Q: What does r2SCAN give for Al₈Pt₃Sc₃ [C2/m]?
A: The Sc 3d PDOS at EF (states/eV/Sc atom) is 0.65, the Pt 5d PDOS at EF (states/eV/Pt atom) is 0.15 and the Al 3p PDOS at EF (states/eV/Al atom) is 0.20.

Task: estimate the r2SCAN result for CoFe₂V₂ [Cmcm].
Answer: V 3d PDOS at EF (states/eV/V atom) 1.30, Fe 3d PDOS at EF (states/eV/Fe atom) 0.53 and Co 3d PDOS at EF (states/eV/Co atom) 0.43

Task: estimate the r2SCAN result for AlIrCoTi [F4̄3m].
Answer: Ti 3d PDOS at EF (states/eV/Ti atom) 0.38, Co 3d PDOS at EF (states/eV/Co atom) 0.26, Ir 5d PDOS at EF (states/eV/Ir atom) 0.19 and Al 3p PDOS at EF (states/eV/Al atom) 0.18

Q: What does r2SCAN give for Au₄AgPt [Cmmm]?
A: The Pt 5d PDOS at EF (states/eV/Pt atom) is 0.32, the Ag 4d PDOS at EF (states/eV/Ag atom) is 0.050 and the Au 5d PDOS at EF (states/eV/Au atom) is 0.088.

Q: What does r2SCAN give for GaZn₇ [Fm3̄m]?
A: The Zn 3d PDOS at EF (states/eV/Zn atom) is 0.010, the Ga 4s PDOS at EF (states/eV/Ga atom) is 0.089 and the Ga 4p PDOS at EF (states/eV/Ga atom) is 0.38.

Task: estimate the r2SCAN result for Cu3Ag [Pmma].
Answer: Cu 3d PDOS at EF (states/eV/Cu atom) 0.088 and Ag 4d PDOS at EF (states/eV/Ag atom) 0.052

Q: What does r2SCAN give for Zn₃Rh₂NiZr₃ [P6̄2m]?
A: The Zr 4d PDOS at EF (states/eV/Zr atom) is 1.04, the Ni 3d PDOS at EF (states/eV/Ni atom) is 0.40, the Rh 4d PDOS at EF (states/eV/Rh atom) is 0.32 and the Zn 3d PDOS at EF (states/eV/Zn atom) is 0.012.

Task: estimate the r2SCAN result for PdTiGe [P6̄2m].
Answer: Ti 3d PDOS at EF (states/eV/Ti atom) 0.74, Pd 4d PDOS at EF (states/eV/Pd atom) 0.15, Ge 4s PDOS at EF (states/eV/Ge atom) 0.003 and Ge 4p PDOS at EF (states/eV/Ge atom) 0.15

Q: What does r2SCAN give for RuCr₂V₃ [P4/mmm]?
A: The V 3d PDOS at EF (states/eV/V atom) is 0.47, the Cr 3d PDOS at EF (states/eV/Cr atom) is 0.28 and the Ru 4d PDOS at EF (states/eV/Ru atom) is 0.20.

Q: What does r2SCAN give for Co₂GdSiC [Cmcm]?
A: The Gd 5d PDOS at EF (states/eV/Gd atom) is 0.18, the Gd 4f PDOS at EF (states/eV/Gd atom) is 0.018, the Co 3d PDOS at EF (states/eV/Co atom) is 0.48, the Si 3p PDOS at EF (states/eV/Si atom) is 0.12 and the C 2p PDOS at EF (states/eV/C atom) is 0.16.

Task: estimate the r2SCAN result for ordered Mg₀.₅Zn₂.₅Ag₂ [P4/mmm].
Answer: Ag 4d PDOS at EF (states/eV/Ag atom) 0.031 and Zn 3d PDOS at EF (states/eV/Zn atom) 0.004

Task: estimate the r2SCAN result for AuPtSb [C2/m].
Answer: Pt 5d PDOS at EF (states/eV/Pt atom) 0.32, Au 5d PDOS at EF (states/eV/Au atom) 0.10, Sb 5s PDOS at EF (states/eV/Sb atom) 0.095 and Sb 5p PDOS at EF (states/eV/Sb atom) 0.37

Q: What does r2SCAN give for Cu₄Mg₃Sc [P4/mmm]?
A: The Sc 3d PDOS at EF (states/eV/Sc atom) is 1.22 and the Cu 3d PDOS at EF (states/eV/Cu atom) is 0.080.

Q: What does r2SCAN give for Sn₃Pd₄YBa₂ [P4̄m2]?
A: The Ba 5d PDOS at EF (states/eV/Ba atom) is 0.55, the Y 4d PDOS at EF (states/eV/Y atom) is 0.59, the Pd 4d PDOS at EF (states/eV/Pd atom) is 0.22, the Sn 5s PDOS at EF (states/eV/Sn atom) is 0.040 and the Sn 5p PDOS at EF (states/eV/Sn atom) is 0.66.

Task: estimate the r2SCAN result for Ti₁₃S₂₄ [P1̄].
Answer: Ti 3d PDOS at EF (states/eV/Ti atom) 0.91 and S 3p PDOS at EF (states/eV/S atom) 0.096

Task: estimate the r2SCAN result for ReZnRa₂O₆ [Fm3̄m].
Answer: Ra 6d PDOS at EF (states/eV/Ra atom) 0.086, Zn 3d PDOS at EF (states/eV/Zn atom) 0.006, Re 5d PDOS at EF (states/eV/Re atom) 2.10 and O 2p PDOS at EF (states/eV/O atom) 0.25

Q: What does r2SCAN give for Ag₆LaSi₂ [P4/mmm]?
A: The La 5d PDOS at EF (states/eV/La atom) is 0.70, the La 4f PDOS at EF (states/eV/La atom) is 0.081, the Ag 4d PDOS at EF (states/eV/Ag atom) is 0.054 and the Si 3p PDOS at EF (states/eV/Si atom) is 0.30.

Task: estimate the r2SCAN+U result for Pd₂FeF₈ [C2/m].
Answer: Fe 3d PDOS at EF (states/eV/Fe atom) 0.014, Pd 4d PDOS at EF (states/eV/Pd atom) 0.42 and F 2p PDOS at EF (states/eV/F atom) 0.034

Task: estimate the r2SCAN+rVV10 result for SnLa₆Se₅ [C2/m].
Answer: La 5d PDOS at EF (states/eV/La atom) 0.66, La 4f PDOS at EF (states/eV/La atom) 0.15, Sn 5s PDOS at EF (states/eV/Sn atom) 0.002, Sn 5p PDOS at EF (states/eV/Sn atom) 0.21 and Se 4p PDOS at EF (states/eV/Se atom) 0.056

Q: What does r2SCAN give for AuBi₂O₅ [P4/ncc]?
A: The Bi 6s PDOS at EF (states/eV/Bi atom) is 0.29, the Bi 6p PDOS at EF (states/eV/Bi atom) is 0.030, the Au 5d PDOS at EF (states/eV/Au atom) is 0.30 and the O 2p PDOS at EF (states/eV/O atom) is 0.49.

Q: What does r2SCAN give for Zn₂Cu₄Y₃ [C2/m]?
A: The Y 4d PDOS at EF (states/eV/Y atom) is 1.12, the Cu 3d PDOS at EF (states/eV/Cu atom) is 0.092 and the Zn 3d PDOS at EF (states/eV/Zn atom) is 0.010.

Q: What does r2SCAN give for RhFeZr₄ [P4/mcc]?
A: The Zr 4d PDOS at EF (states/eV/Zr atom) is 0.90, the Fe 3d PDOS at EF (states/eV/Fe atom) is 0.64 and the Rh 4d PDOS at EF (states/eV/Rh atom) is 0.32.

Task: estimate the r2SCAN result for Ba7Au2In2 [Cmmm].
Answer: Ba 5d PDOS at EF (states/eV/Ba atom) 1.07, Au 5d PDOS at EF (states/eV/Au atom) 0.029, In 5s PDOS at EF (states/eV/In atom) 0.030 and In 5p PDOS at EF (states/eV/In atom) 0.87

Task: estimate the r2SCAN result for InZr₄AsN₂ [P6̄m2].
Answer: Zr 4d PDOS at EF (states/eV/Zr atom) 0.56, In 5s PDOS at EF (states/eV/In atom) 0.036, In 5p PDOS at EF (states/eV/In atom) 0.26, As 4s PDOS at EF (states/eV/As atom) 0.014, As 4p PDOS at EF (states/eV/As atom) 0.086 and N 2p PDOS at EF (states/eV/N atom) 0.062